DFT results

Task: estimate the r2SCAN+rVV10 result for trigonal La2TeS2 [P-3m1, No. 164].
Answer: rms displacement at 298 K (La, c) 0.094 Å, rms displacement at 298 K (La, perpendicular to c) 0.094 Å, rms displacement at 298 K (Te, c) 0.092 Å, rms displacement at 298 K (Te, perpendicular to c) 0.103 Å, rms displacement at 298 K (S, c) 0.099 Å and rms displacement at 298 K (S, perpendicular to c) 0.099 Å

Task: estimate the r2SCAN+U result for Ca2GaMoO6 [P21/c].
Answer: rms displacement at 298 K (Ca, a) 0.083 Å, rms displacement at 298 K (Ca, b) 0.081 Å, rms displacement at 298 K (Ca, c) 0.082 Å, rms displacement at 298 K (Ga, a) 0.065 Å, rms displacement at 298 K (Ga, b) 0.061 Å and rms displacement at 298 K (Ga, c) 0.062 Å